Computed values

- Ni12GaSi3 (space group No. 123): r²SCAN (remark: metallic, and in good metals electrons carry most of the heat) bulk over shear modulus 2.01, longitudinal sound speed 6.74 km/s, transverse sound speed 3.68 km/s, mean sound speed 4.11 km/s, Debye temperature 557 K, minimum lattice thermal conductivity 1.6 W/(m K)
- Sr2AuAl6Si4 (space group No. 166): r²SCAN (remark: metallic, and in good metals electrons carry most of the heat) bulk over shear modulus 1.60, longitudinal sound speed 5.83 km/s, transverse sound speed 3.40 km/s, mean sound speed 3.77 km/s, Debye temperature 403 K, minimum lattice thermal conductivity 0.91 W/(m K)